Compound & Space group & Theory & Result \\
\hline
monoclinic Sr4Si3GeF4 & Pm, no. 6 & PBEsol & unit cell volume (12 atoms) 238.9 Å³ \\
rhombohedral ZnSn(BO3)2 & R-3, no. 148 & HSE06 & unit cell volume (hexagonal axes) 290.1 Å³; number of formula units Z 3 \\
CaZnGa3 & I-4m2 & r2SCAN & unit cell volume (Z = 2) 190.6 Å³ \\
Y3Rh2 & I4/mcm & r2SCAN & unit cell volume (140 atoms) 3189 Å³ \\
hexagonal Ni-Cu-Al compound NiCu4Al & P-6, no. 174 & r2SCAN & unit cell volume 69.60 Å³; number of formula units Z 1; volume per atom 11.60 Å³ \\
rhombohedral MnGe5Te6Se & R3m, no. 160 & r2SCAN & unit cell volume (hexagonal axes, 39 atoms) 1066 Å³ \\
tetragonal hafnium nickel gallium antimonide (Hf2Ni2GaSb) & I-42d, no. 122 & r2SCAN & unit cell volume 423.8 Å³; number of atoms in the cell 24 \\
hexagonal tantalum niobium carbide (TaNbC2) & P-6m2, no. 187 & MACE-MPA-0 (machine-learned potential) & unit cell volume 52.24 Å³; number of formula units Z 1 \\